crystal, space group, functional, result
K2S, Fm-3m, r2SCAN, conventional cell volume 407.6 Å³; number of formula units Z 4; volume per atom 33.97 Å³
Fe6MgY12, Im-3, r2SCAN, volume of the conventional unit cell (Z = 2) 967.5 Å³
C2CaRu2, Fddd, OFR2, cell volume V (Z = 8) 536.1 Å³
GeIr2Si3Ti4, Amm2, PBEsol, unit cell volume 292.3 Å³; number of formula units Z 2; volume per atom 14.61 Å³